First-principles data

La3Rh2PtSn3 in #189; SevenNet-0 (machine-learned potential); unit cell volume (Z = 1) 212.7 Å³
LaZrTa5W3 in #129; r2SCAN; unit cell volume (20 atoms) 390.0 Å³; volume per atom 19.50 Å³
Hg3I2Br in I4/mmm; r²SCAN+rVV10; unit cell volume (24 atoms) 804.7 Å³; volume per atom 33.53 Å³
Be3La2P4 in #187; PBE; unit cell volume 199.9 Å³; number of formula units Z 1
ErCoSi3 in #65; PBE; cell volume 323.0 Å³; number of formula units Z 4; volume per atom 16.15 Å³
Al2AsP in Pmc21; PBEsol; cell volume 173.2 Å³; number of formula units Z 2
HgCd4SeTe4 in #160; Stillinger-Weber (force field); conventional cell volume (hexagonal axes, 30 atoms) 978.0 Å³
FeB-type hafnium monosilicide; PET-OMAD-S (machine-learned potential); unit-cell volume 133.8 Å³; number of atoms in the cell 8
ordered TiSi0.5Ge0.5 in #12; PET-OMAD-S (machine-learned potential); unit cell volume (8 atoms) 118.9 Å³
Sn4Pb2SeTe5 in P3m1; B1WC; unit cell volume 371.4 Å³; number of formula units Z 1
Hf4Se5Te3 in #6; rVV10; unit-cell volume 338.2 Å³; number of formula units Z 1
ZnMnNiO4 in #74; PBE; volume of the conventional unit cell 289.6 Å³; number of atoms in the cell 28